MgNiSnO4 [#74], (110) face | r2SCAN | surface energy 1.30 J/m2
ZnBeTe2 [P-4m2], (210) surface | r²SCAN+rVV10 | surface energy 0.66 J/m2
BaSb2Te4 [Pnma], (111) surface | r2SCAN | surface energy 0.29 J/m2
Sr2O2(O2) [#12], (20-1) face | r2SCAN | surface energy 0.11 J/m2
Mn2CrS3 [Ibam], (010) surface | r2SCAN | surface energy 0.55 J/m2
behoite (beryllium hydroxide), (101) face | r2SCAN | surface energy 0.62 J/m2
Mg3Ta2O8 [#15], (021) face | r2SCAN | surface energy 0.89 J/m2
Ag2CdTiS4 [#31], (110) face | r²SCAN+rVV10 | surface energy 0.39 J/m2
Fe7Co3Al10 [#10], (10-1) face | r2SCAN | surface energy 2.19 J/m2
CsZr4N5 [#65], (010) face | r²SCAN+rVV10 | surface energy 1.30 J/m2
W3B2 [Cmmm], (061) surface | r2SCAN | surface energy 3.18 J/m2
Sr3Ta2O8 [C2/c], (111) surface | r2SCAN | surface energy 0.66 J/m2
UTcC2 [Pnma], (111) surface, ending in C (out of UC) over U, Tc, C, Tc, U (out of UC) and 4 C | r2SCAN | surface energy 2.01 J/m2
La2Bi4Al3Ir3O18 [#147], (10-10) face | r2SCAN | surface energy 1.29 J/m2
CrTiNbO6 [#143], (11-21) face | r2SCAN (remark: may be polar) | surface energy 1.37 J/m2
CsYbS2 [#166], (0001) face, terminated by a half layer of Cs over S | r²SCAN+rVV10 | surface energy 0.54 J/m2